DFT results

r2SCAN meta-GGA gives a dilute Ti solute in beta-WB in Cmcm a ΔH_sol(Ti) of -2.49 eV, an enthalpy of solution of Ti at saturation of -0.16 eV and a lattice volume change per dissolved titanium atom of -0.7 Å3.